DFT results

Q: What does HSE06 give for Cs₃Au₂Br (space group Immm) (at 2 GPa)?
A: The softest optical mode frequency at q = 0 (negative if unstable) is 19.73 1/cm.

Q: What does HSEsol give for NiSnF₆ (space group R-3) (at 10 GPa)?
A: The softest optical mode frequency at q = 0 (negative if unstable) is 155.7 1/cm.

Q: What does r2SCAN+D3(BJ) give for zirconium disulfide (space group P6₃mc) (-3% biaxial strain in the (0001) plane)?
A: The softest optical mode frequency at q = 0 (negative if unstable) is 24.44 1/cm.

Q: What does SevenNet-0 (machine-learned potential) give for Ti₃NbN₄ (space group Pmm2)?
A: The softest optical mode frequency at q = 0 (negative if unstable) is 149.7 1/cm.

Task: estimate the PET-OMat-S (machine-learned potential) result for Fe3Ga (space group Immm) (+1% uniaxial strain along [010]).
Answer: softest optical mode frequency at q = 0 (negative if unstable) 142.9 1/cm

Q: What does PET-OMat-S (machine-learned potential) give for MnNi6Hg (space group P-6m2)?
A: The softest optical mode frequency at q = 0 (negative if unstable) is 83.15 1/cm.

Q: What does PBEsol give for NaAgTe (space group P6₃/mmc)?
A: The softest optical mode frequency at q = 0 (negative if unstable) is -39.56 1/cm.

Q: What does PET-OMat-S (machine-learned potential) give for Cd₃Y₆Al₂In (space group Immm)?
A: The softest optical mode frequency at q = 0 (negative if unstable) is 41.60 1/cm.

Task: estimate the vdW-DF3-opt1 result for BaSrAs2 (space group P-6m2).
Answer: softest optical mode frequency at q = 0 (negative if unstable) 95.20 1/cm

Task: estimate the r2SCAN result for La₃TaO₇ (space group C222₁).
Answer: softest optical mode frequency at q = 0 (negative if unstable) 30.45 1/cm, average ε_∞ 4.415 and zero-frequency electronic refractive index (directional average) 2.101

Q: What does SevenNet-0 (machine-learned potential) give for Sc₄N₂Se₃ (space group C2/m)?
A: The softest optical mode frequency at q = 0 (negative if unstable) is 81.19 1/cm.

Task: estimate the rVV10 result for Ca₂CdIBr₅ (space group Cm) (+2.4% uniaxial strain along [010], other dimensions held).
Answer: softest optical mode frequency at q = 0 (negative if unstable) 30.31 1/cm

Q: What does WC give for MgZrCu₄ (space group F-43m)?
A: The softest optical mode frequency at q = 0 (negative if unstable) is 128.8 1/cm.

Q: What does MACE-MPA-0 (machine-learned potential) give for TaIrPtNi (space group I-4m2)?
A: The softest optical mode frequency at q = 0 (negative if unstable) is 106.6 1/cm.

Task: estimate the PBEsol result for LaZn2Al2 (space group P4/mmm).
Answer: softest optical mode frequency at q = 0 (negative if unstable) 129.1 1/cm, basal-plane resistivity due to electron-phonon scattering at 300 K 14.08 uOhm cm, phonon-limited resistivity along the c axis at 300 K 18.84 uOhm cm, electron-phonon mass enhancement parameter λ 0.246 and average distance an electron travels between collisions at 300 K 13.79 nm

Task: estimate the PBEsol result for CdZn₅S₄Te₂ (space group P3m1).
Answer: softest optical mode frequency at q = 0 (negative if unstable) 29.11 1/cm

Q: What does HSE06 give for Cs₂PtCl₂Br₂ (space group Pmm2)?
A: The softest optical mode frequency at q = 0 (negative if unstable) is 46.61 1/cm.

Task: estimate the PET-OMat-S (machine-learned potential) result for Ti₂VBi (space group P4/mmm).
Answer: softest optical mode frequency at q = 0 (negative if unstable) 124.9 1/cm

Task: estimate the PET-OMAD-S (machine-learned potential) result for YRuAl (space group P-6m2).
Answer: softest optical mode frequency at q = 0 (negative if unstable) 103.6 1/cm

Task: estimate the PBEsol result for SrCaY₂Au₄Zn₄ (space group C2/m) (+2.4% biaxial strain in the (001) plane, other dimensions held).
Answer: softest optical mode frequency at q = 0 (negative if unstable) 38.43 1/cm

Q: What does r2SCAN give for Ra₂ZnF₆ (space group P-3m1) (on the lattice of Ba2ZnF6)?
A: The softest optical mode frequency at q = 0 (negative if unstable) is 94.40 1/cm, the average ε_∞ is 2.683, the zero-frequency electronic refractive index (directional average) is 1.638 and the Δn (n_e − n_o) is -0.008.

Task: estimate the r2SCAN result for BaSi₆N₈O (space group Imm2) (-2.4% biaxial strain in the (001) plane).
Answer: softest optical mode frequency at q = 0 (negative if unstable) 80.36 1/cm, average ε_∞ 3.979 and zero-frequency electronic refractive index (directional average) 1.995

Q: What does rev-vdW-DF2 give for CdI2-type silicon disulfide?
A: The softest optical mode frequency at q = 0 (negative if unstable) is 228.8 1/cm, the direction-averaged lattice contribution to the thermal conductivity at 300 K is 22.38 W/m·K, the κ_lat ⊥ c at 300 K is 32.27 W/m·K, the phonon thermal conductivity along the c-axis at 300 K is 2.613 W/m·K and the orientation-averaged phonon thermal conductivity at 300 K for isotopically pure material is 22.69 W/m·K.

Q: What does r2SCAN give for TiPtCu₄ (space group F-43m)?
A: The softest optical mode frequency at q = 0 (negative if unstable) is 80.39 1/cm.